Q: What does r2SCAN meta-GGA give for Ba2AgGe in P2_1/m, #11?
A: The EFG tensor eigenvalue Vzz for Ag is 16.3 ×10²¹ V/m², the EFG asymmetry parameter η at the Ag site is 0.85, the EFG tensor eigenvalue Vzz for Ge is -5.48 ×10²¹ V/m², the EFG asymmetry parameter η at the Ge site is 0.30, the size of the Ge NMR quadrupolar coupling CQ is 26.0 MHz and the highest Ge NQR frequency is 4.30 MHz.

Q: What does r2SCAN meta-GGA give for Hf6RhAs2 in P-62m, #189?
A: The EFG tensor eigenvalue Vzz for Rh is 19.1 ×10²¹ V/m², the EFG asymmetry parameter η at the Rh site is 0.00, the EFG tensor eigenvalue Vzz for As is -2.77 ×10²¹ V/m², the EFG asymmetry parameter η at the As site is 0.00, the size of the As NMR quadrupolar coupling CQ is 20.9 MHz and the highest As NQR frequency is 10.4 MHz.

Q: What does r2SCAN meta-GGA give for NbV2C in Cmcm, #63?
A: The EFG tensor eigenvalue Vzz for Nb is -5.98 ×10²¹ V/m², the EFG asymmetry parameter η at the Nb site is 0.56, the size of the Nb NMR quadrupolar coupling CQ is 46.3 MHz, the highest Nb NQR frequency is 7.51 MHz, the EFG tensor eigenvalue Vzz for V is 1.84 ×10²¹ V/m² and the EFG asymmetry parameter η at the V site is 0.84.

Task: estimate the r2SCAN meta-GGA result for Fr2RbBiF6 in P2_1/c, #14.
Answer: EFG tensor eigenvalue Vzz for Fr -7.87 ×10²¹ V/m², EFG asymmetry parameter η at the Fr site 0.12, EFG tensor eigenvalue Vzz for Rb 0.94 ×10²¹ V/m², EFG asymmetry parameter η at the Rb site 0.73, size of the Rb NMR quadrupolar coupling CQ 3.03 MHz and highest Rb NQR frequency 1.65 MHz